DFT-r2SCAN run on SiAs (R3m) finished: net magnetic moment = 0.00 μB per formula unit
DFT-PBE run on Mo5HfSi4 (Amm2) finished: net magnetic moment = 0.00 μB per formula unit
DFT-r2SCAN run on TeO3 (Fddd) finished: net magnetic moment = 0.00 μB per formula unit
r²SCAN+U run on Ni4CuO5 (C2/m) finished: net magnetic moment = 0.00 μB per formula unit
DFT-PBEsol run on MnCa3O4 (Pm-3m) finished: net magnetic moment = 0.00 μB per formula unit
r²SCAN+U run on Ti2CrO5 (P-1) finished: net magnetic moment = 0.00 μB per formula unit
DFT-r2SCAN run on Nb2SiC (P63/mmc) finished: net magnetic moment = 0.00 μB per formula unit
DFT-r2SCAN run on VNbC (P3m1) finished: net magnetic moment = 0.00 μB per formula unit